Calculated properties

According to r²SCAN+U, hexagonal TlNiF3 [P63/mmc] has a hole mass (in the ab plane) of 3.0 m_e and a hole mass (along c) of 7.9 m_e.

According to r²SCAN+U, MnNbO₃F [P2₁/m] has a hole mass (along b) of 5.3 m_e.